[r2SCAN+rVV10] orthorhombic RuP2 (010)/orthorhombic Sr2Sn (001) interface: interfacial work of separation = 1.41 J m⁻², minimum atom–atom distance between film and substrate = 2.77 angstrom, interfacial dipole energy = 2.61 eV
[r2SCAN meta-GGA] cubic SrF2, applied [001]–[110] shear of +3%: average nearest-neighbor distance ⟨d_NN⟩ = 2.489 angstrom, minimum first-shell distance around Sr = 2.489 angstrom, largest Sr–ligand distance in the first coordination shell = 2.532 angstrom